{"formula": "ZrSnTe4", "sg": "P2/m, No. 10", "xc": "r2SCAN+rVV10, harmonic", "lowest optical phonon at Γ (negative if imaginary) by r2SCAN [cm⁻¹]": 31, "highest phonon at Γ without the LO shift by r2SCAN [cm⁻¹]": 198, "lowest phonon among the waves that double the cell (negative if imaginary) by r2SCAN [cm⁻¹]": 17, "most imaginary phonon (negative, or 0 if there is none) by r2SCAN [cm⁻¹]": 0, "top of the phonon spectrum by r2SCAN [cm⁻¹]": 198, "mean phonon frequency by r2SCAN [cm⁻¹]": 99}